We ran r2SCAN on Y₃Ag₂In₃ [P6̄2m] and found that its reflectance at 450 nm is 43 %, its reflectance at 550 nm is 48 %, its reflectance at 633 nm is 60 % and its reflectance at 650 nm is 62 %.
We ran r2SCAN on Ba₂Pt₄CuAs₃ [P4̄m2] and found that its perceptual lightness L* is 74, its CIELAB a* is -4, its b* coordinate in CIELAB colour space is 7 and its CIELAB chroma C* is 8.
When CuPS₄ [C2/c] is calculated with HSE06, the calculated energy band gap is 1.71 eV.
When CaMgAu₄ [P6/mmm] is calculated with r2SCAN, the shortest Au–Au bond length is 2.68 angstrom, the distance between the nearest magnesium and gold atoms is 3.07 angstrom and the distance between the nearest calcium and gold atoms is 3.25 angstrom.
When SrAsO3 [Cm] is calculated with r2SCAN, the EFG Vzz (Sr) is -8.92 ×10²¹ V/m², the η of the EFG at Sr is 0.35, the modulus of the strontium nuclear quadrupole coupling e²Qq/h is 65.8 MHz and the max. NQR freq. (Sr) is 10.9 MHz.
When BiNi2Te3 [P-3m1] is calculated with HSE06, the calculated energy band gap is 0.00 eV.
When Cs₂AgCuF₆ [I4/mmm] is calculated with r2SCAN, the calculated direct band gap is 0.67 eV.
When zincblende gallium arsenide [F4̄3m] is calculated with the study of doping limits (r²SCAN, against HSE06's band edges), the n-type pinning energy below the CBM is -0.34 eV and the p-type dopability limit above the valence band edge is -0.92 eV.
We ran RPA+ on r²SCAN's orbitals on diffusion of interstitial Sn in wurtzite zinc oxide (q = +4) (remark: r2SCAN's barrier changed by +0.32 eV from the smaller supercell to the larger, so it may not be converged in the cell's size; In r2SCAN another form that isn't compact lies up to 0.3 eV below the one that the barrier counts from; this method missed its lab check) and found that its barrier height for (0 0 1) in-plane migration is 1.83 eV.
We ran r2SCAN on CaYMgAl [P4mm] and found that its density of states at the Fermi level is 0.66 per eV per atom.
We ran HSE06+BSE on anatase-type tin dioxide and found that its refractive index at 589 nm including excitonic effects is 1.985. Experimentally, SnO2 (P42/mnm) has a refractive index of 1.997 (at 589 nm).
We ran r²SCAN with HSE06 band edges on a substitutional Si impurity at the Sb site (Si_Sb) in Mg₄Sb₂O₉ [P3̄c1] (remark: further charges may be stable) and found that its (-/0) CTL above the VBM is 2.19 eV and its (-/0) CTL below the CBM is 2.63 eV.
We ran r2SCAN on ScZn5 [C2/m] and found that its ε″ (interband, 3 eV) is 17 and its ε″ (interband, 5 eV) is 7.4.
When ordered In₀.₈Al₀.₂Sb [I4̄m2] (+1.5% shear, axes [110] and [001]) is calculated with PET-OMat-S+D3(BJ) (machine-learned potential) (remark: without LO-TO splitting), the highest Γ-point phonon frequency is 303 cm⁻¹.
We ran HSE06 on a substitutional P impurity at the Mo site (P_Mo) in molybdenite (molybdenum disulfide) [P6₃/mmc] (remark: further charges may be stable) and found that its ZPL (e⁻ capture at q = 0) is 1.01 eV, its relaxation energy E_rel (electron capture, initial charge 0) is 0.01 eV, its luminescence band maximum for radiative capture of an electron by the defect with charge 0 is 1.00 eV and its photoluminescence linewidth at 300 K for recombination of a conduction-band electron with the defect in charge state 0 is 0.06 eV.
When TlHoTe₂ [R3̄m] is calculated with r2SCAN (remark: 4f moments left out), the total magnetic moment per atom is 0.00 Bohr magnetons per atom.
We ran HSE06 on a substitutional W impurity at the Ta site (W_Ta) in O₇₁.₄₃Ta₂₈.₅₇ glass (mean value for the sites sampled) (remark: this method failed its lab check; a learned potential made the glass) and found that its effective Hubbard U in charge state 0 is 0.54 eV and its effective Hubbard U in charge state -1 is 0.50 eV.
We ran r²SCAN + SOC on V₂W [P3̄m1] and found that its local orbital moment on V for spin quantisation along the a axis is -0.014 μ_B.
When half-Heusler LiCdAs [F4̄3m] is calculated with r2SCAN, the Fröhlich-model mass m* of valence-band holes is 0.37 m_e and the Frohlich mass (electron) is 0.040 m_e.
When Ag₂HgSiTe₂S₂ [C2] is calculated with an optimally tuned hybrid (PBE-based, with a spin-orbit correction), the calculated direct–fundamental bandgap difference (optimally tuned hybrid functional) is 0.03 eV.
We ran r2SCAN on CaIn2PbBr6 [R3] (+3% uniaxial strain along [0001]) and found that its a is 7.956 angstrom, its c-axis lattice parameter is 20.45 angstrom, its mass density is 4.250 g/cc, its average nearest-neighbor distance ⟨dNN⟩ is 2.989 angstrom, its shortest bond length from Pb to its first coordination sphere is 3.008 angstrom and its largest Pb–ligand distance in the first coordination shell is 3.053 angstrom.
We ran vdW-DF3-opt2 on diiron phosphide [P6̄2m] and found that its isotropic modulus of rigidity is 114 GPa, its E (polycrystalline average) is 291 GPa, its aggregate Poisson's ratio is 0.278, its C11 is 360 GPa, its C12 is 174 GPa and its C13 is 134 GPa.
We ran r²SCAN+rVV10 on half-Heusler YPtSb(110) on tetragonal MnF₂(100) and found that its interface separation energy is 0.98 J/m^2, its smallest cross-interface atomic separation is 2.26 angstrom and its interfacial dipole shift is -1.20 eV.
When Ba₃AgSbO₆ [R3̄c] is calculated with r2SCAN, the electron Fröhlich coupling constant is 2.00, the electron polaron binding energy Ep is 100 meV, the polaron mass for electrons is 0.58 m_e, the Fröhlich electron-phonon coupling parameter for holes is 5.87 and the effective LO phonon energy ħω_LO is 49 meV.
We ran PBEsol on ordered Mg₀.₇₅Cd₀.₂₅Te₀.₂₅S₀.₇₅ [R3m] (uniaxially strained by -0.5% along [112̄0]) (remark: without LO-TO splitting) and found that its highest Γ-point phonon frequency is 320 cm⁻¹.
We ran r²SCAN + SOC on TlAgSe [Pnma] (remark: The undoped crystal's own electrons and holes change the coefficient by 10 μV/K or more up to 10¹⁸ per cm³ at 600 K and up to 10¹⁹ at 900 K, and the second set's often at heavier doping and lower temperature too. Those values, of which some even have their sign reversed, hang on the gap, and on giving electrons and holes the same relaxation time. r2SCAN usually makes a gap too narrow. HSE06 gives these bands a gap of 0.99 eV) and found that its intrinsic Seebeck coefficient along the a axis at 600 K is -348 μV/K, its intrinsic Seebeck coefficient along the a axis at 900 K is -193 μV/K, its intrinsic Seebeck coefficient along the b axis at 600 K is -323 μV/K, its intrinsic Seebeck coefficient along the b axis at 900 K is -234 μV/K, its thermopower S (undoped, c direction, 600 K) is -240 μV/K and its thermopower S (undoped, c direction, 900 K) is -202 μV/K.
When W on AlN(0001) is calculated with r2SCAN, the interfacial energy σ is 3.39 J/m^2.
When interstitial H in Be(H2PO2)2 [P41212] is calculated with r²SCAN+rVV10 with HSE06 band edges, the zero-phonon line for hole capture in charge state -1 is 4.35 eV, the Franck–Condon relaxation energy on hole trapping by the -1 charge state is 1.18 eV, the average phonon energy ⟨ħω⟩ for hole trapping at a defect of charge -1 is 115 meV, the crossing-point barrier for nonradiative multiphonon hole capture by the center in charge state -1 is 2.12 eV, the PL peak position for radiative hole capture by the -1 charge state is 3.16 eV and the emission linewidth at 300 K for hole capture by the -1 charge state is 0.88 eV.
We ran r2SCAN on RuPtGa2 [P4/mmm] and found that its ΔEf is -0.50 eV per atom.
We ran r²SCAN with HSE06 band edges on the P vacancy (V_P) in chalcopyrite zinc silicon phosphide and found that its ZPL (e⁻ capture at q = +1) is 1.02 eV, its relaxation energy E_rel (electron capture, initial charge +1) is 0.23 eV, its ⟨ħω⟩ (e⁻ capture, initial q = +1) is 32 meV, its lower bound on the Huang–Rhys factor S for electron capture in charge state +1 is 7.2, its classical barrier for nonradiative electron capture in the +1 charge state is 0.66 eV and its luminescence band maximum for radiative capture of an electron by the defect with charge +1 is 0.79 eV.
We ran a learned potential, Reuss's bound at 300 K, on a structure that the potential relaxed and DFT didn't on BaCu₂O₂ [I4₁/amd] and found that its MLIP-predicted bulk modulus (Reuss average) at 300 K is 69.9 GPa.
When TaPt₉Zn₂ [P4/mmm] is calculated with r2SCAN, the ⟨q_Bader⟩(Ta) is 1.88 e, the ⟨q_Bader⟩(Pt) is -0.38 e and the ⟨q_Bader⟩(Zn) is 0.78 e.